DFT results

Task: estimate the r2SCAN shifted to the HSE06 gap result for monoclinic Li2Be2O3 [C2/c].
Answer: direct absorption edge (α = 1 μm⁻¹) 8.52 eV, computed onset energy in excess of the band gap Eg 0.04 eV, direct absorption edge (α = 10 μm⁻¹) 9.04 eV, absorption coefficient at 589 nm from direct transitions 0.00 per μm and ideal solar cell efficiency for a 0.5 μm thick absorber with direct absorption only 0.0 %